First-principles data

compound; space group; method; remark; result
IrScSi; Pnma; r2SCAN+SOC; The undoped crystal's own electrons and holes change the coefficient by 10 μV/K or more up to 10²¹ per cm³ at 300 K, up to 10²¹ at 600 K and up to 10²¹ at 900 K, and the second set's often at heavier doping and lower temperature too. Those values, of which some even have their sign reversed, hang on the overlap, and on giving electrons and holes the same relaxation time. HSE06 gives these bands no gap; "undoped electrical conductivity over relaxation time along the a axis at 300 K 38 ×10¹⁸ per Ω m s; undoped electrical conductivity over relaxation time along the a axis at 600 K 40 ×10¹⁸ per Ω m s; undoped electrical conductivity over relaxation time along the a axis at 900 K 43 ×10¹⁸ per Ω m s; undoped electrical conductivity over relaxation time along the b axis at 300 K 73 ×10¹⁸ per Ω m s; undoped electrical conductivity over relaxation time along the b axis at 600 K 76 ×10¹⁸ per Ω m s; undoped electrical conductivity over relaxation time along the b axis at 900 K 81 ×10¹⁸ per Ω m s"
Ga2Ca5As6; Pbam; HSE06+SOC; -; "undoped electrical conductivity over relaxation time along the a axis at 600 K 0.0016 ×10¹⁸ per Ω m s; undoped electrical conductivity over relaxation time along the a axis at 900 K 0.021 ×10¹⁸ per Ω m s; undoped electrical conductivity over relaxation time along the b axis at 600 K 0.010 ×10¹⁸ per Ω m s; undoped electrical conductivity over relaxation time along the b axis at 900 K 0.15 ×10¹⁸ per Ω m s; relaxation-time-normalized electrical conductivity of the undoped crystal parallel to the c axis at 600 K 0.025 ×10¹⁸ per Ω m s; relaxation-time-normalized electrical conductivity of the undoped crystal parallel to the c axis at 900 K 0.39 ×10¹⁸ per Ω m s"
ordered Hg0.5Cd0.5S; P3m1; r2SCAN+SOC; The undoped crystal's own electrons and holes change the coefficient by 10 μV/K or more up to 10¹⁸ per cm³ at 600 K and up to 10¹⁹ at 900 K, and the second set's often at heavier doping and lower temperature too. Those values, of which some even have their sign reversed, hang on the gap, and on giving electrons and holes the same relaxation time. r2SCAN usually makes a gap too narrow. HSE06 gives these bands a gap of 1.17 eV; "electrical conductivity per relaxation time σ/τ of the undoped material at 600 K 0.018 ×10¹⁸ per Ω m s; electrical conductivity per relaxation time σ/τ of the undoped material at 900 K 0.20 ×10¹⁸ per Ω m s"
H-phase Ti2CS; -; r2SCAN+SOC; The undoped crystal's own electrons and holes change the coefficient by 10 μV/K or more up to 10²¹ per cm³ at 300 K, up to 10²¹ at 600 K and up to 10²¹ at 900 K, and the second set's often at heavier doping and lower temperature too. Those values, of which some even have their sign reversed, hang on the overlap, and on giving electrons and holes the same relaxation time. r2SCAN can close a real gap; "undoped electrical conductivity over relaxation time along the a axis at 300 K 150 ×10¹⁸ per Ω m s; undoped electrical conductivity over relaxation time along the a axis at 600 K 170 ×10¹⁸ per Ω m s; undoped electrical conductivity over relaxation time along the a axis at 900 K 190 ×10¹⁸ per Ω m s; relaxation-time-normalized electrical conductivity of the undoped crystal parallel to the c axis at 300 K 120 ×10¹⁸ per Ω m s; relaxation-time-normalized electrical conductivity of the undoped crystal parallel to the c axis at 600 K 120 ×10¹⁸ per Ω m s; relaxation-time-normalized electrical conductivity of the undoped crystal parallel to the c axis at 900 K 130 ×10¹⁸ per Ω m s"
Ir4Si5; P21/m; HSE06+SOC; -; "undoped conductivity-to-relaxation-time ratio in the third most conductive principal direction at 300 K 82 ×10¹⁸ per Ω m s; undoped conductivity-to-relaxation-time ratio in the third most conductive principal direction at 600 K 82 ×10¹⁸ per Ω m s; undoped conductivity-to-relaxation-time ratio in the third most conductive principal direction at 900 K 81 ×10¹⁸ per Ω m s"
BeHg2Te3; Cmc21; r2SCAN+SOC; The undoped crystal's own electrons and holes change the coefficient by 10 μV/K or more up to 10¹⁸ per cm³ at 900 K, and the second set's often at heavier doping and lower temperature too. Those values hang on the gap, and on giving electrons and holes the same relaxation time. r2SCAN usually makes a gap too narrow. HSE06 gives these bands a gap of 0.93 eV; "electrical conductivity per relaxation time σ/τ of the undoped material at 300 K 7.8e-06 ×10¹⁸ per Ω m s; electrical conductivity per relaxation time σ/τ of the undoped material at 600 K 0.0070 ×10¹⁸ per Ω m s; electrical conductivity per relaxation time σ/τ of the undoped material at 900 K 0.086 ×10¹⁸ per Ω m s"
CuYCaSe3; Cmcm; HSE06+SOC; -; electrical conductivity per relaxation time σ/τ of the undoped material at 900 K 8.6e-05 ×10¹⁸ per Ω m s
CuCoSnS4; Imma; r2SCAN+SOC; The undoped crystal's own electrons and holes change the coefficient by 10 μV/K or more up to 10¹⁹ per cm³ at 600 K and up to 10²⁰ at 900 K, and the second set's often at heavier doping and lower temperature too. Those values, of which some even have their sign reversed, hang on the gap, and on giving electrons and holes the same relaxation time. r2SCAN usually makes a gap too narrow; "relaxation-time-normalized electrical conductivity of the undoped crystal parallel to the c axis at 300 K 9.8e-05 ×10¹⁸ per Ω m s; relaxation-time-normalized electrical conductivity of the undoped crystal parallel to the c axis at 600 K 0.065 ×10¹⁸ per Ω m s; relaxation-time-normalized electrical conductivity of the undoped crystal parallel to the c axis at 900 K 0.71 ×10¹⁸ per Ω m s"
Cd2HgTe3; Cmc21; r2SCAN+SOC; The undoped crystal's own electrons and holes change the coefficient by 10 μV/K or more up to 10¹⁸ per cm³ at 600 K and up to 10¹⁹ at 900 K, and the second set's often at heavier doping and lower temperature too. Those values, of which some even have their sign reversed, hang on the gap, and on giving electrons and holes the same relaxation time. r2SCAN usually makes a gap too narrow. HSE06 gives these bands a gap of 0.76 eV; "electrical conductivity per relaxation time σ/τ of the undoped material at 300 K 0.00017 ×10¹⁸ per Ω m s; electrical conductivity per relaxation time σ/τ of the undoped material at 600 K 0.037 ×10¹⁸ per Ω m s; electrical conductivity per relaxation time σ/τ of the undoped material at 900 K 0.27 ×10¹⁸ per Ω m s"
SnMgCu2Se4; I-4; r2SCAN+SOC; The undoped crystal's own electrons and holes change the coefficient by 10 μV/K or more up to 10¹⁸ per cm³ at 300 K, up to 10¹⁹ at 600 K and up to 10²⁰ at 900 K, and the second set's often at heavier doping and lower temperature too. Those values, of which some even have their sign reversed, hang on the gap, and on giving electrons and holes the same relaxation time. r2SCAN usually makes a gap too narrow. HSE06 gives these bands a gap of 0.93 eV; "electrical conductivity per relaxation time σ/τ of the undoped material at 300 K 0.014 ×10¹⁸ per Ω m s; electrical conductivity per relaxation time σ/τ of the undoped material at 600 K 0.38 ×10¹⁸ per Ω m s; electrical conductivity per relaxation time σ/τ of the undoped material at 900 K 1.4 ×10¹⁸ per Ω m s"
CdHgOSe; Pca21; r2SCAN+SOC; The undoped crystal's own electrons and holes change the coefficient by 10 μV/K or more up to 10²⁰ per cm³ at 300 K, up to 10²¹ at 600 K and up to 10²¹ at 900 K, and the second set's often at heavier doping and lower temperature too. Those values, of which some even have their sign reversed, hang on the overlap, and on giving electrons and holes the same relaxation time. r2SCAN can close a real gap. HSE06 gives these bands a gap of 0.16 eV; "relaxation-time-normalized electrical conductivity of the undoped crystal parallel to the c axis at 300 K 2.2 ×10¹⁸ per Ω m s; relaxation-time-normalized electrical conductivity of the undoped crystal parallel to the c axis at 600 K 4.3 ×10¹⁸ per Ω m s; relaxation-time-normalized electrical conductivity of the undoped crystal parallel to the c axis at 900 K 6.8 ×10¹⁸ per Ω m s"
Se; C2221; HSE06+SOC; -; "undoped electrical conductivity over relaxation time along the a axis at 900 K 6.2e-05 ×10¹⁸ per Ω m s; undoped electrical conductivity over relaxation time along the b axis at 900 K 3.7e-05 ×10¹⁸ per Ω m s; relaxation-time-normalized electrical conductivity of the undoped crystal parallel to the c axis at 900 K 6.4e-05 ×10¹⁸ per Ω m s"
SrSbSe2F; P4/nmm; HSE06+SOC; -; "undoped electrical conductivity over relaxation time along the a axis at 300 K 4.3 ×10¹⁸ per Ω m s; undoped electrical conductivity over relaxation time along the a axis at 600 K 12 ×10¹⁸ per Ω m s; undoped electrical conductivity over relaxation time along the a axis at 900 K 20 ×10¹⁸ per Ω m s"
CdCu2SiSe4; I-42m; r2SCAN+SOC; The undoped crystal's own electrons and holes change the coefficient by 10 μV/K or more up to 10¹⁹ per cm³ at 900 K, and the second set's often at heavier doping and lower temperature too. Those values hang on the gap, and on giving electrons and holes the same relaxation time. r2SCAN usually makes a gap too narrow. HSE06 gives these bands a gap of 1.45 eV; "undoped electrical conductivity over relaxation time along the a axis at 600 K 0.0050 ×10¹⁸ per Ω m s; undoped electrical conductivity over relaxation time along the a axis at 900 K 0.10 ×10¹⁸ per Ω m s; relaxation-time-normalized electrical conductivity of the undoped crystal parallel to the c axis at 600 K 0.0051 ×10¹⁸ per Ω m s; relaxation-time-normalized electrical conductivity of the undoped crystal parallel to the c axis at 900 K 0.099 ×10¹⁸ per Ω m s"
In4IrBa; Pmma; r2SCAN+SOC; The undoped crystal's own electrons and holes change the coefficient by 10 μV/K or more up to 10²⁰ per cm³ at 300 K, up to 10²¹ at 600 K and up to 10²¹ at 900 K, and the second set's often at heavier doping and lower temperature too. Those values hang on the overlap, and on giving electrons and holes the same relaxation time. HSE06 gives these bands no gap; "undoped electrical conductivity over relaxation time along the a axis at 300 K 150 ×10¹⁸ per Ω m s; undoped electrical conductivity over relaxation time along the a axis at 600 K 150 ×10¹⁸ per Ω m s; undoped electrical conductivity over relaxation time along the a axis at 900 K 150 ×10¹⁸ per Ω m s; undoped electrical conductivity over relaxation time along the b axis at 300 K 290 ×10¹⁸ per Ω m s; undoped electrical conductivity over relaxation time along the b axis at 600 K 290 ×10¹⁸ per Ω m s; undoped electrical conductivity over relaxation time along the b axis at 900 K 290 ×10¹⁸ per Ω m s"
ordered GaSb0.5P0.5; P-4m2; r2SCAN+SOC; The undoped crystal's own electrons and holes change the coefficient by 10 μV/K or more up to 10¹⁸ per cm³ at 600 K and up to 10¹⁹ at 900 K, and the second set's often at heavier doping and lower temperature too. Those values, of which some even have their sign reversed, hang on the gap, and on giving electrons and holes the same relaxation time. r2SCAN usually makes a gap too narrow. HSE06 gives these bands a gap of 0.68 eV; "undoped electrical conductivity over relaxation time along the a axis at 300 K 0.00052 ×10¹⁸ per Ω m s; undoped electrical conductivity over relaxation time along the a axis at 600 K 0.064 ×10¹⁸ per Ω m s; undoped electrical conductivity over relaxation time along the a axis at 900 K 0.47 ×10¹⁸ per Ω m s; relaxation-time-normalized electrical conductivity of the undoped crystal parallel to the c axis at 300 K 0.00036 ×10¹⁸ per Ω m s; relaxation-time-normalized electrical conductivity of the undoped crystal parallel to the c axis at 600 K 0.048 ×10¹⁸ per Ω m s; relaxation-time-normalized electrical conductivity of the undoped crystal parallel to the c axis at 900 K 0.35 ×10¹⁸ per Ω m s"